Calculated properties

At the r2SCAN+rVV10 level, BaSe2 (C2/c, #15) shows a unit cell volume (Z = 4) of 395.6 Å³ and a volume per atom of 32.97 Å³.
At the PET-MAD-S 1.6 (machine-learned potential) level, Hf4CN3 (Pm-3m, #221) shows a unit cell volume of 94.80 Å³ and a number of formula units Z of 1.
At the r²SCAN level, FeRh4CuAl2 (P4/mmm) shows a unit cell volume (8 atoms) of 104.9 Å³.
According to r2SCAN+D3(BJ)-ATM, CaAuCd3 (I4mm, #107) has a unit cell volume (10 atoms) of 235.2 Å³.
At the optB88-vdW level, VCuSn2 (P4/mmm, #123) (remark: not the ground state; doubtful) shows a unit cell volume of 73.68 Å³ and a number of atoms in the cell of 4.
At the PBEsol level, CrRh4CuGa2 (P4/mmm, #123) shows a unit cell volume (8 atoms) of 104.6 Å³ and a volume per atom of 13.07 Å³.
At the PBEsol level, RbY2TlSe4 (P-6m2, #187) shows a unit cell volume of 229.3 Å³ and a number of atoms in the cell of 8.
At the r²SCAN level, ZrTa (Pm-3m, #221) shows a unit cell volume of 40.49 Å³ and a number of atoms in the cell of 2.
At the SevenNet-l3i5 (machine-learned potential) level, In2GaSb3 (P-3m1, #164) shows a unit cell volume of 165.4 Å³ and a number of formula units Z of 1.
At the HSE06+D3 level, MgAu2F8 (C2/m, #12) shows a unit cell volume (Z = 2) of 310.3 Å³.
At the PBE level, TiW2Re (Fm-3m, #225) shows a unit cell volume of 249.6 Å³ and a number of formula units Z of 4.
At the r2SCAN-L level, AgBiP2Se6 (R-3) shows a unit cell volume (hexagonal axes, 60 atoms) of 1629 Å³ and a volume per atom of 27.15 Å³.
According to rVV10, GeBi3SbSe7 (P3m1, #156) has a unit cell volume (12 atoms) of 342.9 Å³.
At the r²SCAN level, KNi3P2 (P63/mmc) shows a unit cell volume (Z = 2) of 190.9 Å³ and a volume per atom of 15.91 Å³.
At the MACE-MPA-0 (machine-learned potential) level, Hf3Te (Pm-3m, #221) shows a unit cell volume of 85.25 Å³ and a number of formula units Z of 1.
At the r2SCAN+rVV10 level, Mg2MnI6 (C2/m, #12) shows a unit cell volume of 613.5 Å³, a number of atoms in the cell of 18 and a volume per atom of 34.08 Å³.
According to MS-PBEl, Ti6SiC2 (P-6, #174) has a unit cell volume of 116.9 Å³, a number of atoms in the cell of 9 and a volume per atom of 12.99 Å³.
According to r²SCAN, K3TeF (Pm-3m) has a unit cell volume of 145.2 Å³ and a number of formula units Z of 1.
According to PBEsol, LaCuSe2 (R-3m) has a unit cell volume (hexagonal axes) of 390.7 Å³ and a number of atoms in the cell of 12.
According to r2SCAN+rVV10, SrPdBi (Pnma, #62) has a unit cell volume of 311.8 Å³ and a number of formula units Z of 4.
At the PET-MAD-S 1.6 (machine-learned potential) level, Ge5S2SeTe2 (I4mm, #107) shows a unit cell volume of 480.5 Å³ and a number of atoms in the cell of 20.
According to r2SCAN+U, FeF3 (Fd-3m) has a unit cell volume of 1113 Å³, a number of atoms in the cell of 64 and a volume per atom of 17.39 Å³.
At the vdW-DF-C09 level, Cu2GeSSe2 (Cmc21) shows a unit cell volume (24 atoms) of 500.2 Å³ and a volume per atom of 20.84 Å³.
At the SevenNet-0 (machine-learned potential) level, MgGaPd2 (Fm-3m, #225) shows a unit cell volume of 247.1 Å³ and a number of atoms in the cell of 16.
According to r2SCAN+rVV10, AgVTeO5 (P21/c, #14) has a unit cell volume (Z = 4) of 430.7 Å³.
According to r²SCAN, Ho3N2Se (P63/mmc) has a unit cell volume (Z = 2) of 203.8 Å³.
At the OFR2 level, La3Pd4Cu4 (Immm, #71) shows a unit cell volume of 418.1 Å³ and a number of formula units Z of 2.
At the PET-OMat-S+D3(BJ) (machine-learned potential) level, CO2 (R-3m, #166) shows a unit cell volume (hexagonal axes, 9 atoms) of 139.5 Å³.
At the PBEsol level, SrMgSSe (R3m, #160) shows a unit cell volume (hexagonal axes) of 278.8 Å³ and a number of formula units Z of 3.
According to SevenNet-l3i5 (machine-learned potential), BeCd3Se2Te2 (Pmm2, #25) has a unit cell volume (8 atoms) of 235.8 Å³.
At the r2SCAN+rVV10 level, Ba3MgO (Pm-3m, #221) shows a unit cell volume (5 atoms) of 172.7 Å³.
According to optPBE-vdW, CaTl2As2 (P63/mmc, #194) has a unit cell volume of 299.8 Å³ and a number of atoms in the cell of 10.